1. Rb3Mg2PaO6 (#12): r²SCAN cell volume (24 atoms) 367.2 Å³, volume per atom 15.30 Å³
2. Dy3In5O12 (#230): HSE06+D3 unit-cell volume (160 atoms) 2131 Å³
3. Li4MgP2 (#160): r²SCAN cell volume V (hexagonal axes) 317.9 Å³, number of formula units Z 3, volume per atom 15.14 Å³
4. MgTaIr2 (#123): PBEsol+SOC conventional cell volume 61.94 Å³, number of formula units Z 1, volume per atom 15.49 Å³
5. SnO2 (#82): HSE cell volume V 597.4 Å³, number of formula units Z 8, volume per atom 24.89 Å³
6. Ba2SrCu3As3 (#155): r2SCAN+D3(BJ)-ATM conventional cell volume (hexagonal axes) 1285 Å³, number of formula units Z 6
7. SiSe2 (#182): MACE-MPA-0 (machine-learned potential) cell volume (12 atoms) 421.8 Å³
8. NaBaLaBr6 (#143): GGA-PBEsol cell volume (9 atoms) 265.4 Å³
9. TaNb2VTe8 (#160): r²SCAN cell volume V (hexagonal axes) 1032 Å³, number of atoms in the cell 36, volume per atom 28.66 Å³
10. BaNd2PdO5 (#127): r²SCAN volume of the conventional unit cell 270.7 Å³, number of atoms in the cell 18
11. CaAg3B (#187): vdW-DF-C09 volume of the conventional unit cell 89.27 Å³, number of formula units Z 1, volume per atom 17.85 Å³
12. MnCo2Pt8 (#12): GGA-PBEsol conventional cell volume 310.8 Å³, number of formula units Z 2
13. Gd2O3 (C2/m): GGA-PBEsol unit cell volume 138.7 Å³, number of atoms in the cell 10
14. In2WO6 (#121): r²SCAN conventional cell volume (18 atoms) 234.3 Å³, volume per atom 13.02 Å³
15. SnSb2Te4 (I-4m2): PET-OMAD-S (machine-learned potential) cell volume V 451.3 Å³, number of formula units Z 2, volume per atom 32.24 Å³
16. KAu2AsO4 (I222): MACE-MPA-0 (machine-learned potential) cell volume V 301.0 Å³, number of atoms in the cell 16, volume per atom 18.81 Å³